## Ag3Cu2NiSn2 [Amm2]
GGA-PBEsol results
cell volume: 254.0 Å³
number of atoms in the cell: 16

## Co3IrPd4 [P4mm]
r²SCAN results
cell volume: 108.0 Å³
number of atoms in the cell: 8

## Ti2NiAl3 [P63/mmc]
SevenNet-0 (machine-learned potential) results
cell volume: 178.7 Å³
number of atoms in the cell: 12

## CdZn2STe2 [P3m1]
HSE results
cell volume (Z = 1): 166.6 Å³

## TiO2 [Fd-3m]
r²SCAN results
cell volume: 581.3 Å³
number of atoms in the cell: 24

## CaZn5Te6 [P3m1]
r²SCAN results
cell volume: 368.5 Å³
number of formula units Z: 1

## Na4RuO4 [I4/m]
SevenNet-0 (machine-learned potential) results
cell volume (18 atoms): 253.2 Å³
volume per atom: 14.07 Å³

## tetragonal perovskite BaTiO3
SevenNet-0 (machine-learned potential) results
cell volume (5 atoms): 67.91 Å³

## CoPt2RuSi4 [Pm]
r²SCAN results
cell volume (Z = 1): 110.4 Å³

## TaMoSe4 [P-3m1]
PBE+D3(BJ) results
cell volume: 246.8 Å³
number of formula units Z: 2

## FeScAlCrTe6 [Cm]
r2SCAN+rVV10 results
cell volume (Z = 2): 584.4 Å³

## Fe6CoNi5Pt2 [Amm2]
SevenNet-0 (machine-learned potential) results
cell volume (Z = 2): 327.9 Å³

## ScTi2O4N [Cmcm]
r²SCAN results
cell volume (32 atoms): 380.8 Å³
volume per atom: 11.90 Å³

## Pb2CdSnSe4 [R3m]
SCAN+rVV10 results
cell volume (hexagonal axes): 642.6 Å³
number of formula units Z: 3